Calculated properties

Calculations on conduction-band electrons in S₄Te₃Y₄ [C2/m, #12] with HSE06 + SOC yield a Seebeck coefficient at 600 K (doping 1e+18 per cm³) of -663 μV/K, a Seebeck coefficient at 600 K (doping 1e+19 per cm³) of -466 μV/K, a Seebeck coefficient at 600 K (doping 1e+20 per cm³) of -276 μV/K and a Seebeck coefficient at 600 K (doping 1e+21 per cm³) of -94 μV/K. With HSE06 + SOC, we obtain for Ba₃P₄Si₂ [C2/c, #15] a undoped conductivity over relaxation time (best conducting, 600 K) of 5.6e-05 ×10¹⁸ per Ω m s, a undoped conductivity over relaxation time (best conducting, 900 K) of 0.0055 ×10¹⁸ per Ω m s, a undoped conductivity over relaxation time (second, 600 K) of 5.5e-05 ×10¹⁸ per Ω m s, a undoped conductivity over relaxation time (second, 900 K) of 0.0055 ×10¹⁸ per Ω m s, a undoped conductivity over relaxation time (third, 600 K) of 1.4e-05 ×10¹⁸ per Ω m s and a undoped conductivity over relaxation time (third, 900 K) of 0.0018 ×10¹⁸ per Ω m s. With DFT-PBEsol, we obtain for Ni₂SnV [P2₁/m, #11] an energy of formation of -0.19 eV/atom. Calculations on BiScSr [I4/mmm, #139] with r2SCAN+rVV10 yield a volume of 31.4 Å³/atom. Calculations on the point defect Pb_Hf in non-crystalline Hf₁₈.₁₈Si₁₈.₁₈N₁₈.₁₈O₄₅.₄₅ (at.%) (mean over sites) with DFT-HSE06 (remark: this method missed its lab check in oxides; a learned potential made the glass; only 1 of 6 sites gave a value) yield a vertical level above valence band (charge +1 to 0) of 1.67 eV and a vertical level below conduction band (charge +1 to 0) of 2.64 eV. Calculations on O₆Sn₂Zr [R3̄m, #166] with r2SCAN+rVV10 yield a volume of 11.9 Å³/atom. Calculations on the point defect Au_Pd in Nb₂PdS₄Se₂ [C2/m, #12] (1 in 5) with TM yield a density of states within about 0.4 eV of the Fermi level of 0.189 states/eV per atom. With DFT (LDA), we obtain for AlBi₂GaN₅Sc [Cm, #8] a volume of 14.4 Å³/atom. With r2SCAN+rVV10, we obtain for KHgRuBr6 [P312] a net moment of 0.00 μB/atom. With DFT-r2SCAN, we obtain for Al₄PtRhSc₂ [Amm2, #38] a field gradient Vzz (Rh) of -2.13 ×10²¹ V/m². With DFT-r2SCAN, we obtain for Li₂PaPb₃S₆ [C2/m, #12] an energy above hull of 33 meV/atom, a cohesive energy of 4.15 eV/atom, a density of 6.10 g/cm³ and a formation energy with spin-orbit coupling of -1.110 eV/atom. Calculations on the point defect Sbᵢ in FO₂Sb [Cc, #9] with r2SCAN with HSE06 band edges (remark: further charges may be stable) yield a zero phonon line (electron capture at charge +4) of 2.15 eV, a relaxation energy (electron capture at charge +4) of 0.80 eV, a mean phonon energy (electron capture at charge +4) of 46 meV, a lower bound on the Huang Rhys factor (electron capture at charge +4) of 17.4, a classical barrier to nonradiative capture (electron capture at charge +4) of 0.56 eV and an emission peak if radiative (electron capture at charge +4) of 1.34 eV. Calculations on In₂O₇Zn₄ [P6₃/mmc, #194] with TASK yield a computed excess of the least direct gap over the band gap in TASK of 0.00 eV. Calculations on C₁₈H₁₀CuN₄O₄(012̄) [P1̄, #2] (H (out of OH₂) termination above H, C, OH (out of OH₂) and NH) with r2SCAN+rVV10 yield a moment within spheres of topmost atoms (Cu) of 0.60 μB. With r2SCAN+rVV10, we obtain for LaTe₃Y [Cmcm, #63] a mean on site force constant (La) of 85 N/m, a mean on site force constant (Y) of 105 N/m and a mean on site force constant (Te) of 81 N/m. With DFT-r2SCAN, we obtain for GePdTa [Pnma, #62] an electrons per atom (filled shells, Ta 5d) of 4.1, a band centre from the Fermi level (filled shells, Ta 5d) of -2.57 eV, an electrons per atom (filled shells, Pd 4d) of 9.2, a band centre from the Fermi level (filled shells, Pd 4d) of -4.15 eV, an electrons per atom (filled shells, Ge 4s) of 1.3 and a band centre from the Fermi level (filled shells, Ge 4s) of -10.09 eV. Calculations on Al₂₀LaTi₂ [Fd3̄m, #227] with r2SCAN+D3 yield an energy of formation of -0.24 eV/atom. Calculations on Cu₂HgGeS₄(110) [I4̄2m] deposited on HfPdSn(110) [F4̄3m] with r2SCAN+rVV10 with HSE06 band edges yield a valence offset (film less substrate) of -0.29 eV and a conduction offset (film less substrate) of 0.21 eV. With DD-r2SCANH, we obtain for SiC2N4 [Pn-3m] (remark: doubtful: the step to a band edge, which was taken from another method's bands, may not hold here) a computed band gap of 7.49 eV. Calculations on Ca3Sn [P63/mmc] with DFT-r2SCAN yield a nearest neighbours (Ca–Sn) of 3.44 Å. Calculations on La2Ag4Al3Sn [P-4m2] with DFT-r2SCAN yield a bulk modulus of 80 GPa. Calculations on Be2ZnSSe2 [Cmc21] with DFT-PBEsol yield a bulk modulus of 79 GPa. With DFT-r2SCAN, we obtain for a neutral Am vacancy in Eu4AmO(BO3)3 [Cm] (Am-rich) a defect formation energy of 2.79 eV. Calculations on CGeSc₂Y [P4/mmm, #123] with DFT-r2SCAN yield a volume of 19.1 Å³/atom.